Computed values

r²SCAN predicts that Y4GeTeS2 (P2/m) has a bulk resistivity times mean free path along the axis where the product is largest of 36.1 ×10⁻¹⁶ Ω m².
rev-vdW-DF2 predicts that montroydite (mercury monoxide) (Pnma) (remark: without LO-TO splitting) has a highest Γ-point phonon frequency of 550 cm⁻¹.
HSE predicts that Rb3YTa2O8 (P-3m1) has a calculated bandgap energy of 5.89 eV.
r²SCAN gives coesite (silicon(IV) oxide) (C2/c) (+1% isotropic strain within the (010) plane) a longest Si–neighbour distance in the first coordination sphere of 1.624 Å and a lattice strain perpendicular to the (010) planes of -0.476 %.